Crystal, Symmetry, Method, Result
Pt4Ru2ScZr5, #107, DFT-r2SCAN, formation energy per atom -0.94 eV/atom
SnAl3Pt2Ca2, #8, DFT-r2SCAN, elastic stiffness C11 93.6 GPa; elastic stiffness C12 42.2 GPa; elastic stiffness C13 30.5 GPa; elastic stiffness C22 173 GPa; elastic stiffness C23 78.8 GPa; elastic stiffness C33 128 GPa